First-principles data

Ce(AsO₄)F (Pnma) by r²SCAN + spin-orbit coupling -> Seebeck coefficient α at 900 K without doping 959 μV K⁻¹
GaSbS₃ (Pnma) by r²SCAN + spin-orbit coupling -> intrinsic a-axis thermopower at 900 K -662 μV K⁻¹, b-axis Seebeck coefficient αb (undoped, T = 900 K) -73 μV K⁻¹, c-axis Seebeck coefficient αc (undoped, T = 900 K) -750 μV K⁻¹
Ba5P4 (Cmce) by HSE06 + spin-orbit coupling -> intrinsic a-axis thermopower at 900 K 88 μV K⁻¹, b-axis Seebeck coefficient αb (undoped, T = 900 K) 271 μV K⁻¹, c-axis Seebeck coefficient αc (undoped, T = 900 K) 525 μV K⁻¹
ordered Cd₀.₅Zn₀.₅Te (P4̄m2) by HSE06 + spin-orbit coupling -> intrinsic a-axis thermopower at 900 K -552 μV K⁻¹, c-axis Seebeck coefficient αc (undoped, T = 900 K) -538 μV K⁻¹